Compound	Space group	System	Method	Remark	Result
CaLaAlO4	I4mm, tetragonal	temp. 600 K	r²SCAN	-	median mean free path Λ of thermal energy carriers 7.0 nm; median phonon group velocity (heat-carrying modes) 3.9 km/s; thermal-conductivity-weighted median phonon lifetime 2.1 ps
SbO2F	Cc	interstitial F	r²SCAN with HSE06 band edges	further charges may be stable	zero-phonon line (ZPL) for hole capture at q = -1 1.77 eV; relaxation energy E_rel (hole capture, initial charge -1) 0.93 eV; mean phonon energy of the q → q + 1 hole-capture transition with q = -1 21 meV; HR factor S, lower limit (h⁺ capture, charge state -1) 43.9; classical hole capture barrier (q = -1) 0.19 eV; emission maximum assuming radiative hole capture by a center of charge -1 0.84 eV
Fe3NiRh12	P4/mmm, tetragonal	-	r²SCAN with spin–orbit coupling	-	μ₀M_spin 0.38 T
Ca2PtScO6	P21/c	-	r²SCAN	-	Pt-projected spin moment magnitude from a calculation with spin-orbit coupling 0.00 μ_B; net spin magnetic moment including spin–orbit interaction 0.00 μB per formula unit
cubic Co2MnGe(110) on top of cubic Cu3TaSe4(110)	-	-	r²SCAN+rVV10	this method failed a lab check: work of separation	work of separation per unit area 1.38 J/m2
Ti3TaIn2	P-3m1, trigonal	-	r²SCAN	-	V/N 18.3 Å^3/atom
Mn4PtNi	Cmmm, orthorhombic	-	GGA-PBEsol	doubtful	B0 165 GPa
Mg2InNbN4	Pmn21, orthorhombic	-	r²SCAN	signs depend on the cell's orientation	clamped-ion electro-optic coefficient r51 -0.89 pm/V; clamped-ion electro-optic coefficient r13 -0.87 pm/V; clamped-ion electro-optic coefficient r23 -0.89 pm/V; clamped-ion electro-optic coefficient r42 -0.76 pm/V; clamped-ion electro-optic coefficient r33 0.58 pm/V